| Compound | Symmetry | Theory | Result |
|---|---|---|---|
| monoclinic CoMn5O12 | C2/m | r²SCAN+U+rVV10 | maximum phonon frequency 696 cm^-1; ω_LO,max at Γ 696 cm^-1; average phonon frequency 448 cm^-1; Debye temp. (from avg. phonon frequency) 859 K; largest phonon band gap 11 cm^-1; zero-point energy correction 83.3 meV per atom |
| tetragonal CoGaCrO4 | P4122 | r²SCAN+U | maximum phonon frequency 693 cm^-1; average phonon frequency 386 cm^-1; Debye temp. (from avg. phonon frequency) 741 K; largest phonon band gap 0 cm^-1; zero-point energy correction 71.9 meV per atom; specific heat capacity at constant volume c_V (T = 298 K) 0.528 J g⁻¹ K⁻¹ |